Calculated properties

CaCuAuP (P4/nmm) was studied in r2SCAN meta-GGA, where its plasma energy equals 4.58 eV, its square root of the mean-square Fermi velocity equals 6.54 ×10⁵ m/s, its ρ$_0$ × λ equals 18.5 ×10⁻¹⁶ Ω m², its lowest free-carrier plasma energy equals 1.39 eV, its maximum plasma frequency equals 5.53 eV and its ρλ product along the best axis equals 13.0 ×10⁻¹⁶ Ω m².
La$_3$CoIn (#167) was studied in r2SCAN meta-GGA, where its Fermi-level density of states equals 0.84 per eV per atom.
Within PBEsol+SOC, UAsS (#139) (remark: doubtful) is found to have a DOS near E$_F$ (about ±0.2 eV) of 1.300 states/eV per atom, a maximum atom-resolved spin moment of 1.445 μ_B and a magnitude of the largest atomic orbital magnetic moment of 1.845 μ_B. When UAsS (ZrSiS type, P4/nmm) is measured, the ordered moment is 1.2 μB (for U).
SrCaZnP$_2$ (#36) (biaxially strained by -3% in the (001) plane) was studied in HSE06 hybrid DFT, where its calculated bandgap energy equals 1.6 eV.